r2SCAN + spin-orbit coupling gives cubic CuMn<sub>4</sub>AlSe<sub>8</sub> (space group F-43m) a net spin magnetization of 0.63 T.
r2SCAN meta-GGA gives hexagonal Y<sub>3</sub>Mg<sub>3</sub>CuAgAu (space group P-6) a Drude plasma frequency of 3.88 eV, an rms electron group velocity at E<sub>F</sub> of 4.27 ×10⁵ m/s, a figure of merit ρ<sub>0λ</sub> of 15.3 ×10⁻¹⁶ Ω m², a minimum plasma frequency of 3.30 eV, a Drude plasma energy (maximum over directions) of 4.84 eV and a figure of merit ρλ along the optimal transport axis of 9.00 ×10⁻¹⁶ Ω m².
r2SCAN+rVV10 shifted to the HSE06 gap gives C4HBr2NO2 (space group P21/c) a direct optical absorption onset E<sub>onset</sub> at 1 μm⁻¹ of 2.97 eV, a theoretical absorption threshold measured from the band-gap energy of 0.01 eV, a direct optical absorption onset E<sub>onset</sub> at 10 μm⁻¹ of 3.33 eV, a direct contribution to the absorption coefficient at 589 nm of 0.00 per μm and an ideal solar cell efficiency for a 0.5 μm thick absorber with direct absorption only of 4.9 %.
r2SCAN meta-GGA gives Tb3Ag3Ga8 (space group Immm) a shear modulus G of 51.1 GPa, a Young modulus of 129 GPa, a Poisson's ratio σ of 0.26, a crystal density of 8.58 g cm⁻³, an inverse volume compressibility of 89.3 GPa and an A<sub>U</sub> of 0.31.